{"compound": "4H-SiC", "system": "complex of B incorporated on the C sublattice and a missing Si atom (BC–VSi)", "method": "HSE06", "remark": "B_C–v_Si(0) can rearrange into a lower defect; B_C–v_Si can rearrange into a lower defect", "M_tot (q = 0) [Bohr magnetons]": 1}
{"compound": "2H-WSe₂", "space_group": "P6₃/mmc, No. 194", "system": "complex of Ta incorporated on the W sublattice and a missing Se atom (TaW–VSe)", "method": "HSE06", "M_tot (q = -1) [Bohr magnetons]": 0}